DFT results

LiSrSb (space group Pnma) by r2SCAN+rVV10 -> highest phonon frequency 351 cm-1, highest longitudinal phonon frequency at gamma 349 cm-1, mean phonon frequency 165 cm-1, Debye temperature of the mean phonon frequency 316 K, widest phonon gap 73 cm-1, zero point energy 30.6 meV/atom
C10H16CdN6NiO2 (space group C2/c) by r2SCAN+rVV10 -> vibrational free energy (50 K) 206 meV/atom, vibrational free energy (100 K) 205 meV/atom, vibrational free energy (200 K) 198 meV/atom, vibrational free energy (298 K) 186 meV/atom, vibrational free energy (600 K) 131 meV/atom, vibrational free energy (1000 K) 21 meV/atom
ordered BaNiSi<sub>0.25</sub>Ge<sub>1.75</sub> (space group Cm) by PBEsol -> volume 20.8 Å³/atom
carbon, interstitial gold (Au<sub>i</sub>) diffusion, diamond-cubic, +1 charge state by RPA+ on r2SCAN's orbitals -> migration barrier (in all three dimensions) 5.05 eV